Calculations on CuGaGeP3 (space group No. 5) with a learned potential, harmonic, at constant volume, without any electrons' part, on a structure that the potential relaxed and DFT didn't yield a harmonic vibrational heat capacity at T = 298 K using a machine-learning force field (MLFF) of 130.2 J/(mol K).
With r2SCAN+rVV10, we obtain for NbRhTe2 (space group P21/c) a distance to the convex hull of 35 meV per atom, an atomisation energy per atom of 4.91 eV/atom, a DOS at the Fermi level of 0.32 per eV per atom, a band-structure Sommerfeld coefficient γ_band of 3.04 mJ/(mol K²), a mass per unit volume of 7.78 g/cc and a DFT+SOC formation energy of -0.504 eV/atom.
Calculations on NbPtSi2 (space group No. 129) (at the lattice parameters of NbNiSi2) with PBEsol+DMFT yield a γel of 4.968 mJ/(mol K²).
Calculations on B2 ScPd with PBEsol+DMFT yield a γel of 2.970 mJ/(mol K²). As measured, it has a Sommerfeld coefficient of 3.68 mJ/(mol K²) (CsCl type).
With r²SCAN, we obtain for ScCo2Ge2 (space group No. 139) a distance to the convex hull of 16 meV per atom, an atomisation energy per atom of 4.70 eV/atom, a DOS at the Fermi level of 0.41 per eV per atom, a band-structure Sommerfeld coefficient γ_band of 4.80 mJ/(mol K²) and a mass per unit volume of 7.02 g/cc.
Calculations on Sn2SbTe (space group No. 166) with r2SCAN+rVV10 yield a distance to the convex hull of 34 meV per atom, an atomisation energy per atom of 3.17 eV/atom, a DOS at the Fermi level of 0.56 per eV per atom, a band-structure Sommerfeld coefficient γ_band of 5.32 mJ/(mol K²), a mass per unit volume of 6.80 g/cc and a DFT+SOC formation energy of -0.109 eV/atom.
Calculations on CuCrHfS4 (space group No. 74) with r²SCAN yield a vibrational entropy at 50 K of 18.9 J/(mol K), a vibrational entropy at 100 K of 59.5 J/(mol K), a vibrational entropy at 200 K of 138.6 J/(mol K), a vibrational entropy at 298 K of 198.1 J/(mol K), a vibrational entropy at 600 K of 312.9 J/(mol K) and a vibrational entropy at 1000 K of 400.4 J/(mol K).
Calculations on CaYSi4 (space group Immm) with r²SCAN yield a distance to the convex hull of 91 meV per atom, an atomisation energy per atom of 4.59 eV/atom, a DOS at the Fermi level of 0.42 per eV per atom, a band-structure Sommerfeld coefficient γ_band of 5.94 mJ/(mol K²) and a mass per unit volume of 3.37 g/cc.